HfMn3Li8 [P3m1, No. 156]
functional: GGA-PBEsol
remark: not the ground state
cell volume V (12 atoms): 188.4 Å³
volume per atom: 15.70 Å³

C2H8FN4O4P [Cc]
functional: PET-OMat-S+D3(BJ) (machine-learned potential)
cell volume V (Z = 4): 752.8 Å³

Na3Ho2SbSe6 [C2/m, No. 12]
functional: r2SCAN+rVV10
cell volume V (24 atoms): 599.8 Å³
volume per atom: 24.99 Å³

RbNaMoF6 [P312, No. 149]
functional: r²SCAN
cell volume V (9 atoms): 167.3 Å³

Li2Mn3RhO8 [R-3m, No. 166]
functional: PBE+U
cell volume V (hexagonal axes, Z = 3): 446.0 Å³

B2 LiHg
functional: GGA-PBEsol
cell volume V (2 atoms): 34.74 Å³
volume per atom: 17.37 Å³

CdHgSeTe [P3m1, No. 156]
functional: SCAN+rVV10
cell volume V: 251.2 Å³
number of atoms in the cell: 8

TlIBr2 [R-3m, No. 166]
functional: r2SCAN+rVV10
cell volume V (hexagonal axes): 541.2 Å³
number of formula units Z: 3
volume per atom: 45.10 Å³

B4 MgO
functional: r²SCAN
cell volume V: 46.90 Å³
number of atoms in the cell: 4

CdSb [R-3m, No. 166]
functional: r2SCAN+D4
cell volume V (hexagonal axes, 12 atoms): 394.4 Å³
volume per atom: 32.87 Å³

In3NSb2 [I-4m2, No. 119]
functional: HSEsol
cell volume V (Z = 2): 315.4 Å³

Mn5Os [Amm2, No. 38]
functional: GGA-PBEsol
cell volume V (Z = 2): 132.2 Å³

WSnS2Te2 [Imm2]
functional: PET-OMat-S (machine-learned potential)
cell volume V (Z = 4): 716.2 Å³

PdCoNiAuIn6 [Pm, No. 6]
functional: PET-OMat-S (machine-learned potential)
cell volume V: 199.6 Å³
number of atoms in the cell: 10
volume per atom: 19.96 Å³

Ti2CN [P3m1]
functional: PET-OMat-S (machine-learned potential)
cell volume V (Z = 3): 119.3 Å³

InAl2As3 [P3m1, No. 156]
functional: GGA-PBE
cell volume V (6 atoms): 152.6 Å³

Mg2Sc2Cu3Zn [P-4m2, No. 115]
functional: SG4
cell volume V: 129.1 Å³
number of atoms in the cell: 8

InGe2Sb [I-42d, No. 122]
functional: HISS
cell volume V (Z = 4): 456.0 Å³

SrLaPt2P2 [P-3m1, No. 164]
functional: rSCAN
cell volume V: 130.0 Å³
number of atoms in the cell: 6
volume per atom: 21.66 Å³

VAg [P21/m, No. 11]
functional: MACE-MPA-0 (machine-learned potential)
remark: doubtful
cell volume V: 62.81 Å³
number of atoms in the cell: 4

WAlO4 [P21/c]
functional: PET-OMAD-S (machine-learned potential)
cell volume V (12 atoms): 121.8 Å³

CoP2O6 [I4122, No. 98]
functional: GGA-PBE
cell volume V: 1024 Å³
number of atoms in the cell: 36

Nb3Te [Pm-3n]
functional: HSE12s+SOC
cell volume V: 143.2 Å³
number of atoms in the cell: 8

Sr2MnO4 [I4/mmm]
functional: r²SCAN
remark: not the ground state
cell volume V: 179.4 Å³
number of atoms in the cell: 14